DFT results

InB4P4Sb [Imm2] | PBEsol | volume per atom 15.0 Å³ per atom